Calculated properties

r²SCAN gives Pd5Sn7 (I4mm) (remark: metallic, and in good metals electrons carry most of the heat) a Pugh's ratio B/G of 2.98, a longitudinal speed of sound of 3.97 km/s, a transverse acoustic velocity of 1.91 km/s, a mean acoustic wave velocity of 2.15 km/s, a Debye temperature θ_D of 232 K and a minimum lattice thermal conductivity of 0.57 W/mK.
r2SCAN with spin–orbit coupling gives TiPdSi (Pnma) (remark: The undoped crystal's own electrons and holes change the coefficient by 10 μV/K or more up to 10²¹ per cm³ at 300 K, up to 10²¹ at 600 K and up to 10²¹ at 900 K, and the second set's often at heavier doping and lower temperature too. Those values hang on the overlap, and on giving electrons and holes the same relaxation time. HSE06 gives these bands no gap) an undoped thermopower S at 300 K with relaxation time inversely proportional to the DOS of -32 uV/K, an undoped thermopower S at 600 K with relaxation time inversely proportional to the DOS of -26 uV/K and an undoped thermopower S at 900 K with relaxation time inversely proportional to the DOS of -15 uV/K.
r2SCAN+rVV10 predicts that Sn2Te3 (R-3m) (+3% biaxial strain parallel to (0001), zero out-of-plane strain) (remark: doubtful: it relaxed to a cell whose proportions differ from the given one's by over 8%) has a density of states N(E) averaged over approximately E_F ± 0.2 eV of 0.205 states/eV per atom, a total energy per atom referenced to zero strain of 17.12 meV atom⁻¹ and an average in-plane stress (tensile positive) of 2.552 GPa.
r2SCAN+rVV10 predicts that TlNdSe2 (R-3m) (at 300 K) has a third-order anharmonic force in classically sampled thermal configurations as a percent of the harmonic force of 22, a percentage of the inverse lifetime of heat-carrying phonons due to four-phonon collisions of 19 and an off-diagonal contribution to lattice thermal conductivity in percent of 5.
r2SCAN with spin–orbit coupling gives holes in Cu3NbSe3S (R3m) a peak τ-scaled power factor σS²/τ at 300 K of 13 ×10¹⁰ W/(m K² s), a peak τ-scaled power factor σS²/τ at 600 K of 35 ×10¹⁰ W/(m K² s) and a peak τ-scaled power factor σS²/τ at 900 K of 51 ×10¹⁰ W/(m K² s).
r²SCAN predicts that RhSb2 (P21/c) has an avg. on-site spring constant k of Rh of 204 N/m and an avg. on-site spring constant k of Sb of 163 N/m.
HSE gives 4H-ZnS a calculated band gap of 3.43 eV. Experiment gives it a band gap of 3.85 eV (4H).
r²SCAN predicts that the (010) face of Cd3InCr8AsSe3S12 (Pm) has a γ_surf of 0.84 J/m².
r2SCAN+U gives Li2FeV(PO4)2(OH)2 (P-1) a shortest H–O bond length of 0.98 angstrom, a shortest P–O bond length of 1.53 angstrom, a shortest Li–O bond length of 1.98 angstrom, a shortest V–O bond length of 1.98 angstrom and a shortest Fe–O bond length of 2.01 angstrom.
r2SCAN+U+rVV10 gives LiFeI4 (P-42c) an effective mass of holes in the a–b plane of 2.9 m₀ and a c-axis hole effective mass of 1.9 m₀.
PET-OMat-S (machine-learned potential) gives MgHgZn2Te4 (Cm) an average volume per atom of 32.5 Å³ per atom.
GGA-PBEsol gives the (101) surface of NaCu4Cd7 (P4/mbm) a γ_surf of 0.76 J/m².
r2SCAN+rVV10 gives K2Mn3Po4 (Ibam) an average volume per atom of 33.6 Å³ per atom.
r2SCAN+rVV10 gives the orthorhombic Ta3N5(110)/orthorhombic CaTiO3(010) interface a work of separation (WoS) of 1.82 J/m², a minimum distance across the interface d_min of 1.93 angstrom and an interface dipole of 0.38 eV.
r2SCAN+U predicts that Rb2NaPuCl6 (P21/c) has an energy above the convex hull of 15 meV atom⁻¹ and a density of 3.50 g/cc.
r2SCAN+U gives the (010) face of Sr3NiInO6 (C2/c) (terminated by 2 Sr, with 2 O beneath, from the bulk band edges) an E_vac − E_VBM of 3.15 eV.
r²SCAN predicts that Tl2Ag2TeS4 (C2/m) has an EFG tensor eigenvalue V_zz for Tl of -6.18 ×10²¹ V/m², an EFG asymmetry parameter η at the Tl site of 0.34, an EFG tensor eigenvalue V_zz for Ag of -2.56 ×10²¹ V/m², an EFG asymmetry parameter η at the Ag site of 0.57, an EFG tensor eigenvalue V_zz for Te of 6.77 ×10²¹ V/m² and an EFG asymmetry parameter η at the Te site of 0.66.
r²SCAN predicts that Pd substituting for Bi in La2BiO2 (I4/mmm) (1 in 5) has an a-axis length of 4.091 angstrom, a cell parameter along the c axis of 14.09 angstrom, an average nearest-neighbor distance at the 20-coordinate dopant site of 4.017 angstrom and a volume change per atom of -0.298 %.
r2SCAN+rVV10 predicts that RbAgI4 (C2/m) has an average volume per atom of 42.5 Å³ per atom.
r²SCAN gives La2YCo2 (C2/c) a La 5d orbital occupancy per atom of 2.4, an occupied La 5d band center relative to the Fermi level of -1.73 eV, a La 4f orbital occupancy per atom of 0.2, an occupied La 4f band center relative to the Fermi level of -1.46 eV, an Y 4d orbital occupancy per atom of 2.0 and an occupied Y 4d band center relative to the Fermi level of -1.38 eV.
r2SCAN with HSE06 band edges predicts that an iodine-on-selenium substitution in LiGeSe2 (P-1) (Wyckoff 2i, x = 0.26, y = 0.66, z = 0.07, growth conditions giving the defect its lowest formation energy) has a defect formation energy ΔH_D,q (q = +1, E_F = E_V) of -0.15 eV and a defect formation energy ΔH_D,q (q = -1, E_F = E_V) of 2.86 eV.
r2SCAN+U predicts that CaMnAs2O7 (P21/c) has an incompressibility of 70 GPa.
r²SCAN predicts that Hf3Ni4Bi2Sb2 (I-42m) has a m_e* in the ab plane of 1.1 m₀ and a conduction-band effective mass along c of 0.42 m₀.
r2SCAN+U gives BaCoO2Cl (Cmcm) a c-axis hole effective mass of 2.5 m₀ and a hole effective mass along a of 9.2 m₀.
HSE predicts that Ti2InC (P63/mmc) has a C33 of 277 GPa, a C44 of 97.9 GPa and a C66 of 126 GPa.
r2SCAN+rVV10 predicts that NiGa2S4 (P-3m1) has an exfoliation energy per unit area of 16.3 meV Å⁻², an exfoliation energy of 26 meV atom⁻¹, a monolayer ionization energy of 4.85 eV, a monolayer electron affinity of 3.66 eV and a geometric thickness of one layer (without vdW radii) of 8.84 angstrom.
HSE predicts that the (001) surface of NbAu2 (I4/mmm) (6.0 Å film) (remark: doubtful: it includes the strain energy of another functional's geometry) has a γ_surf of 1.15 J/m².
r²SCAN gives Mg2TiSnO6 (R3) (remark: without LO-TO splitting) a top zone-centre optical mode of 739 cm^-1.
r²SCAN gives LiAg3Te2 (C2/m) a mean net atomic charge of Li from Bader analysis of 0.90 e, a mean net atomic charge of Ag from Bader analysis of 0.12 e and a mean net atomic charge of Te from Bader analysis of -0.63 e.
r²SCAN predicts that Sc2Pt2Zn3 (C2/m) has an unscreened Drude plasma energy of 4.36 eV, a minimum unscreened plasma energy over polarizations of 3.43 eV, a lowest plasmon frequency of 12.99 eV, a plasmonic quality factor −ε_1/ε_2 at 633 nm of 0.36, a percentage of solar radiation absorbed by an opaque slab of 38 % and a VLT (10 nm film) of 32 %.
r2SCAN+rVV10 predicts that LiAgBr4 (C2/c) has an E_form of -0.69 eV atom⁻¹.
r²SCAN predicts that ZrCo6Zn5 (Cmmm) has a calculated band gap of 0.00 eV.